Calculated properties

Within DFT (r2SCAN), Sc3CuGa2 in P4/mmm is found to have an ε2^inter(0.5 eV) of 35, an ε2^inter(0.75 eV) of 23, an ε2^inter(1 eV) of 21, an ε2^inter(1.25 eV) of 26, an ε2^inter(1.5 eV) of 26 and an ε2^inter(2 eV) of 23.
W2O2Te3Se4Cl8 in Cc was studied in r²SCAN+U+rVV10, where its elastic modulus c44 equals 12.7 GPa, its elastic modulus c55 equals 11.3 GPa, its elastic modulus c66 equals 9.5 GPa, its elastic modulus c15 equals 4.1 GPa, its elastic modulus c25 equals -0.2 GPa and its elastic modulus c35 equals -4.1 GPa.
Within r²SCAN shifted to the HSE06 gap, Rb2NpTa3O12 in R-3m is found to have a calculated absorption onset relative to the band gap of 0.84 eV, a lowest photon energy with direct absorption coefficient α_dir ≥ 10 μm⁻¹ of 3.83 eV, an absorption coefficient at 589 nm from direct transitions of 0.00 per μm and an ideal solar cell efficiency η (thickness L = 0.5 μm, direct absorption) of 1.9 %.
MoO3 in Pc was studied in r²SCAN+rVV10 and r²SCAN (remark: signs depend on the cell's orientation), where its piezoelectric constant d11 equals -107 pC/N, its piezoelectric constant d12 equals 41.6 pC/N, its piezoelectric constant d13 equals 62.1 pC/N, its piezoelectric constant d15 equals 15.9 pC/N, its piezoelectric constant d24 equals 238 pC/N and its piezoelectric constant d26 equals -40.6 pC/N.
Within DFT (PBEsol), Ba2MgAu in R3m is found to have a bulk modulus B0 of 15 GPa.
YRuSn in P4/nmm was studied in DFT (r2SCAN), where its Y 4d contribution to N(EF) in states per eV per Y atom equals 0.76, its Ru 4d contribution to N(EF) in states per eV per Ru atom equals 0.61, its Sn 5s contribution to N(EF) in states per eV per Sn atom equals 0.015 and its Sn 5p contribution to N(EF) in states per eV per Sn atom equals 0.39.
Fe3O2F4 in C2/m was studied in r²SCAN+U, where its E_f equals -2.22 eV atom⁻¹.
The 119Sn Mössbauer effect in Pd7SnAs2 in I4/mmm was studied in DFT (r2SCAN), where its Sn Mössbauer isomer shift with respect to CaSnO3 or SnO2 equals 1.57 mm/s, its quadrupole splitting ΔEQ of Sn equals 0.18 mm/s, its electric field gradient Vzz at Sn equals -2.13 ×10²¹ V/m² and its asymmetry parameter η of the Sn EFG tensor equals 0.00.
Ba2CeTa2N6 in I4/mmm was studied in DFT (r2SCAN), where its density of states effective mass for electrons equals 6.8 m₀, its conduction band effective density of states Nc at 300 K equals 4.4e+20 per cm³, its energy of the next conduction band above the lowest one equals 0.19 eV, its mh* equals 1.2 m₀, its valence-band density-of-states effective mass equals 5.3 m₀ and its NV (300 K) equals 3.1e+20 per cm³.
Within r²SCAN+rVV10, the (1 1 1) surface plane of La2ZnBi4 in P-4m2 is found to have a specific surface energy of 0.84 J/m².
Within r²SCAN+SOC, negative charge carriers (e⁻) in HgSnS in P3m1 (remark: The undoped crystal's own electrons and holes change the coefficient by 10 μV/K or more up to 10¹⁹ per cm³ at 600 K and up to 10¹⁹ at 900 K, and the second set's often at heavier doping and lower temperature too. Those values hang on the gap, and on giving electrons and holes the same relaxation time. r2SCAN usually makes a gap too narrow. HSE06 gives these bands a gap of 0.62 eV) is found to have a Seebeck coefficient α for a doping density of 1e+18/cm³ at 300 K of -468 uV/K, a Seebeck coefficient α for a doping density of 1e+19/cm³ at 300 K of -273 uV/K, a Seebeck coefficient α for a doping density of 1e+20/cm³ at 300 K of -107 uV/K and a Seebeck coefficient α for a doping density of 1e+21/cm³ at 300 K of -36 uV/K.
MgSiO3 ilmenite (uniaxial [0001] strain of +4.5%, laterally clamped) was studied in SOGGA, where its calculated Eg equals 5.43 eV. As measured, unstrained MgSiO3 (enstatite, Pbca) has a band gap of 8.8 eV (300 K, normal-incidence specular reflectance).